| compound | space group | system | functional | remark | result |
|---|---|---|---|---|---|
| GeRu2SiZr | I4mm | - | optB88-vdW | doubtful: it includes the strain energy of another functional's geometry | formation energy per atom -0.5 eV/atom |
| NP7Sn4 | R3 | - | DFT (PBEsol) | - | formation energy per atom 0.0 eV/atom |
| BaIr2O6 | P-31m | neutral barium vacancy (V_Ba), Ba-rich regime | DFT (r2SCAN) | - | formation energy of the unrelaxed defect 8.62 eV; change in net magnetisation 0.0 Bohr magnetons |
| Y2Sc2Si2N | I4/mmm | - | DFT (r2SCAN) | - | Drude plasma frequency 2.18 eV; root mean square (RMS) electron velocity on the Fermi surface 2.32 ×10⁵ m/s; ρ_0 × λ 28.5 ×10⁻¹⁶ Ω m²; minimum plasma frequency 2.02 eV; largest principal plasma frequency 2.26 eV; resistivity × MFP along the best axis 26.2 ×10⁻¹⁶ Ω m² |
| BiCuPd14 | Amm2 | - | DFT (r2SCAN) | - | D(E_F) 1.15 per eV per atom |
| Cr2C (dichromium carbide) | Pbcn | - | DFT (r2SCAN) | - | net magnetic moment μ 0.0 μ_B/atom |
| InLi3N2 | Ia-3 | - | DFT (r2SCAN) | - | formation energy per atom -0.4 eV/atom |
| Pt2S2Se4Zr | Cm | two-dimensional (2D) nanosheet, 2 ML | r²SCAN+D3(BJ) | doubtful | VBM depth below vacuum 5.9 eV |
| Ag8Ga6Mg | R-3 | - | DFT (r2SCAN) | - | ρλ product along the least favorable axis 15.4 ×10⁻¹⁶ Ω m² |
| Te8TiWZr2 | C2/m | two-dimensional (2D) nanosheet, 2 ML | rVV10 | - | energy of cleavage 0.5 J/m^2 |
| SrPdAs | P-6m2 | - | DFT (r2SCAN) | doubtful: the average over energy may be far from the value at the Fermi level itself, and can even change the other way | DOS near E_F (about ±0.2 eV) 0.470 states/eV per atom |
| AlAs4B3 | R3m | - | DFT (r2SCAN) | - | lowest Γ-point phonon frequency excluding acoustic modes (imaginary reported as negative) 76.51 1/cm |